Calculated properties

## orthorhombic Ti4V3Mn5 [Amm2, orthorhombic]
r²SCAN results
stiffness coefficient c11: 235 GPa
stiffness coefficient c12: 41.0 GPa
stiffness coefficient c13: 72.9 GPa
stiffness coefficient c22: 232 GPa
stiffness coefficient c23: 38.5 GPa
stiffness coefficient c33: 220 GPa

## monoclinic Mg2Pd4Sn3 [C2/m, monoclinic]
r²SCAN results
plasma frequency: 5.40 eV
rms band velocity at the Fermi level: 7.89 ×10⁵ m/s
figure of merit ρ0λ: 13.8 ×10⁻¹⁶ Ω m²
minimum plasma energy ħω_p: 5.37 eV
ħω_p (max): 5.44 eV
ρλ product along the best axis: 13.5 ×10⁻¹⁶ Ω m²

## orthorhombic IrCoNiAl3 [Amm2, orthorhombic]
r²SCAN results
mean atomic volume: 12.4 Å3/atom

## Heusler YCu2In, (110) face, YCu2In termination above YCu2In
r²SCAN results
isotropic part of the surface stress tensor (positive for tension): 1.8 N/m